Simulation summary

compound; space group; functional; result
K3MgZn2Sb3O12; C2, monoclinic; SevenNet-l3i5 (machine-learned potential); volume of the conventional unit cell (Z = 2) 835.3 Å³
NbAlCo4; F-43m, cubic; PET-OMat-S (machine-learned potential); "volume of the conventional unit cell 292.4 Å³; number of formula units Z 4"